{"formula": "Mg2TeI2", "sg": "R-3m", "xc": "r2SCAN+rVV10", "unit cell volume (hexagonal axes) [Å³]": 465.2, "number of formula units Z": 3}
{"formula": "Co1 Ru1", "sg": "Cmcm, No. 63", "xc": "DFT (PBEsol)", "unit-cell volume [Å³]": 93.42, "number of atoms in the cell": 8}
{"formula": "Cu1 F6 Rh1", "sg": "P-31c, No. 163", "xc": "r2SCAN meta-GGA", "volume of the unit cell (16 atoms) [Å³]": 179.9}
{"formula": "NbSb2", "sg": "Immm", "xc": "PET-MAD-S 1.6 (machine-learned potential)", "remark": "doubtful: it relaxed to a cell whose proportions differ from the given one's by over 8%", "unit cell volume [Å³]": 294.8, "number of atoms in the cell": 12}
{"formula": "Ba1 Mg2 Zn1", "sg": "R3m, No. 160", "xc": "DFT (PBEsol)", "unit cell volume (hexagonal axes, Z = 3) [Å³]": 358.1}
{"formula": "Ni1 P1 Y2", "sg": "Amm2, No. 38", "xc": "WC", "unit-cell volume (Z = 2) [Å³]": 157.0, "volume per atom [Å³]": 19.63}
{"formula": "Ca2 Rh1 Sn2", "sg": "C2/m, No. 12", "xc": "r2SCAN meta-GGA", "cell volume (20 atoms) [Å³]": 509.6, "volume per atom [Å³]": 25.48}
{"formula": "As1 Bi1 Ge1 Zn1", "sg": "I212121, No. 24", "xc": "r2SCAN+rVV10", "unit cell volume (Z = 4) [Å³]": 421.8}